DFT results

When NaCl-type terbium nitride is calculated with r2SCAN meta-GGA, the specific heat at constant volume at 298 K is 0.245 J g⁻¹ K⁻¹.
When Im-3m K(100) on P2/c GdTaO4(001) is calculated with r2SCAN+rVV10 with HSE06 band edges (remark: this method failed a lab check: a barrier's change between two metals on one substrate; 4f levels left out), the E$_{c}$ − E$_{F}$ at the interface is 0.387 eV and the E$_{F}$ − E$_{v}$ at the interface is 5.22 eV.
When In$_{3}$PAs$_{2}$ (I$\bar{4}$m2) is calculated with PET-MAD-S 1.6 (machine-learned potential), the lowest zone-centre optic mode frequency (negative when imaginary) is 52.37 cm⁻¹, the lattice thermal conductivity (κ$_{xx}$ + κ$_{yy}$ + κ$_{zz}$)/3 at room temperature is 27.01 W m-1 K-1, the phonon thermal conductivity perpendicular to the c-axis at room temperature is 29.12 W m-1 K-1, the κ$_{ph}$ ∥ c at room temperature is 22.78 W m-1 K-1 and the mean κ$_{lat}$ of the monoisotopic crystal at room temperature is 27.05 W m-1 K-1.
When Zn$_{4}$CdSc$_{5}$ (P4/mmm) is calculated with r2SCAN meta-GGA, the unscreened intraband plasma energy is 3.98 eV, the lowest of the three principal unscreened plasma energies is 3.56 eV, the lowest plasmon frequency is 13.09 eV, the opaque-surface solar absorptance α$_{sol}$ is 48 %, the visible transmittance T$_{vis}$ at a film thickness of 10 nm is 29 % and the width of the energy range where the principal components of Re ε differ in sign is 0.00 eV.
When holes in tetragonal CaTiO3 (I4/mcm) is calculated with r2SCAN+SOC, the thermoelectric power at 600 K and a carrier density of 1e+18 cm⁻³ is 817 μV K⁻¹, the thermoelectric power at 600 K and a carrier density of 1e+19 cm⁻³ is 619 μV K⁻¹, the thermoelectric power at 600 K and a carrier density of 1e+20 cm⁻³ is 421 μV K⁻¹ and the thermoelectric power at 600 K and a carrier density of 1e+21 cm⁻³ is 227 μV K⁻¹.
We ran vdW-DF2 on Cr$_{2}$MnMo$_{3}$V$_{6}$ (Cmmm) and found that its V/N is 14.1 Å³ per atom.
When SrFeC (P4/nmm) is calculated with r2SCAN+rVV10, the V/N is 18.1 Å³ per atom.
When BiAgCd (P6$_{3}$mc) is calculated with r2SCAN meta-GGA, the cell parameter a is 4.599 angstrom, the c-axis length is 8.379 angstrom, the mass density is 9.290 g cm⁻³ and the average nearest-neighbour interatomic distance is 2.900 angstrom.
When Ga$_{2}$FeSi (P6$_{3}$/mmc) (biaxially strained by -3.6% in the (0001) plane) is calculated with r2SCAN meta-GGA, the calculated band-gap energy is 0.00 eV.
When CrBi$_{2}$O$_{6}$ (P4$_{2}$/mnm) is calculated with r2SCAN meta-GGA, the V$_{zz}$ at the Bi nucleus is 12.9 ×10²¹ V/m², the Bi quadrupolar asymmetry parameter η$_{Q}$ is 0.98, the Bi quadrupolar coupling magnitude is 132 MHz, the highest nuclear quadrupole resonance frequency of bismuth is 20.1 MHz, the V$_{zz}$ at the Cr nucleus is -1.98 ×10²¹ V/m² and the Cr quadrupolar asymmetry parameter η$_{Q}$ is 0.07.
When a vacant sulfur site in antifluorite sodium sulfide (Fm$\bar{3}$m) is calculated with DD-RSH-CAM (remark: further charges may be stable), the (2+/+) double donor level above the valence band is 2.41 eV, the (2+/+) double donor level below the conduction band is 2.53 eV, the (+/0) donor level above the valence band is 3.44 eV and the (+/0) donor level below the conduction band is 1.51 eV.
We ran r2SCAN+rVV10 on MnH2C6O4S (C2/c) and found that its avg. Bader vol. (Mn) is 9.9 Å^3, its avg. Bader vol. (H) is 6.7 Å^3, its avg. Bader vol. (C) is 8.7 Å^3, its avg. Bader vol. (O) is 14.4 Å^3 and its avg. Bader vol. (S) is 27.7 Å^3.
When O on As's site next to Te on As's site in zinc-blende AlAs (F-43m) is calculated with HSE06 hybrid DFT, the metastable (2+/+) double donor level above the valence band is 1.12 eV and the metastable (2+/+) double donor level below the conduction band is 0.97 eV.
When YTlP$_{2}$S$_{6}$ (P2$_{1}$) is calculated with r2SCAN meta-GGA, the hole effective mass at 3° from the a axis is 0.60 m0, the hole mass along the b-axis is 3.7 m0 and the m$_{h}$* (3° from c*) is 12 m0.
We ran r2SCAN meta-GGA on Ag$_{4}$BaSb$_{2}$ (P4$_{2}$/mnm) and found that its absorptive part of the interband relative permittivity at 0.5 eV is 8.2, its absorptive part of the interband relative permittivity at 0.75 eV is 14, its absorptive part of the interband relative permittivity at 1 eV is 17, its absorptive part of the interband relative permittivity at 1.25 eV is 12, its absorptive part of the interband relative permittivity at 1.5 eV is 14 and its absorptive part of the interband relative permittivity at 2 eV is 21.
We ran r2SCAN meta-GGA on Péligot's salt (potassium chlorochromate) and found that its stiffness coefficient c$_{11}$ is 21.7 GPa, its stiffness coefficient c$_{12}$ is 12.3 GPa, its stiffness coefficient c$_{13}$ is 6.6 GPa, its stiffness coefficient c$_{22}$ is 38.1 GPa, its stiffness coefficient c$_{23}$ is 9.6 GPa and its stiffness coefficient c$_{33}$ is 38.7 GPa.